DFT results

DFT-HSE06 predicts that a nearest-neighbor F_O–H_i pair in o-HfO2 (space group Pca21) has a (2+/0) CTL above the VBM of 3.82 eV, a (2+/0) CTL below the CBM of 2.27 eV, a (0/2-) CTL above the VBM of 5.34 eV and a (0/2-) CTL below the CBM of 0.75 eV.

r2SCAN with HSE06 band edges predicts that Cr on Si's site in α-quartz SiO2 (space group P3221) has a (2+/1+) CTL above the VBM of 0.60 eV, a (2+/1+) CTL below the CBM of 7.18 eV, a (1+/0) CTL above the VBM of 2.11 eV, a donor ionization energy (1+/0) of 5.67 eV, an acceptor ionization energy (0/1-) of 5.07 eV and a (0/1-) CTL below the CBM of 2.71 eV.

DFT-HSE06 gives H_i in β-Sr2SiO4 (space group P21/c) a (1+/1-) CTL above the VBM of 4.30 eV and a (1+/1-) CTL below the CBM of 2.04 eV.

DFT-HSE06 predicts that I_Te in Al2Te5 (space group C2/m) (Wyckoff position 4i (0.41, 0, 0.12)) has a (1+/1-) CTL above the VBM of 1.12 eV and a (1+/1-) CTL below the CBM of 0.30 eV.

DFT-HSE06 gives La_Ba in BaV2TeO8 (space group P21/c) a (1+/0) CTL above the VBM of 2.22 eV and a donor ionization energy (1+/0) of 1.66 eV.

r2SCAN with HSE06 band edges predicts that Va_Ag in AgZnVO4 (space group I-4) (remark: further charges may be stable) has an acceptor ionization energy (0/1-) of 1.23 eV and a (0/1-) CTL below the CBM of 2.53 eV.

DFT-HSE06 predicts that Sn_In in CdIn4P4Se (space group R3m) (Wyckoff position 3a (0, 0, 0.8)) has a (1+/0) CTL above the VBM of 1.25 eV and a donor ionization energy (1+/0) of 0.00 eV.

r2SCAN+rVV10 with HSE06 band edges predicts that interstitial H in Sr3In2P4 (space group Pnnm) has a (1+/1-) CTL above the VBM of 1.03 eV and a (1+/1-) CTL below the CBM of 0.29 eV.

DFT-HSE06 gives a nearest-neighbor Si_Hf–Va_O pair in ordered Hf0.5Zr0.5O2 (space group Pc) (ordered mixed crystal) a (2+/0) CTL above the VBM of 4.13 eV, a (2+/0) CTL below the CBM of 1.45 eV, an acceptor ionization energy (0/1-) of 4.76 eV, a (0/1-) CTL below the CBM of 0.82 eV, a (1-/2-) CTL above the VBM of 4.80 eV and a (1-/2-) CTL below the CBM of 0.78 eV.

r2SCAN with HSE06 band edges predicts that Mg on Tm's site in TmMoO4F (space group C2/m) (remark: further charges may be stable; 4f levels left out) has an acceptor ionization energy (0/1-) of 1.85 eV and a (0/1-) CTL below the CBM of 3.36 eV.

DFT-r2SCAN gives a nearest-neighbor Al_In–Mo_In pair in bixbyite In2O3 a (3+/2+) CTL above the VBM of 1.13 eV and a (2+/1+) CTL above the VBM of 1.80 eV.

r2SCAN with HSE06 band edges gives Mo_V in BaV8O21 (space group P-1) (Wyckoff position 2i (0.46, 0.18, 0.08)) (remark: further charges may be stable) a (1+/0) CTL above the VBM of 2.25 eV.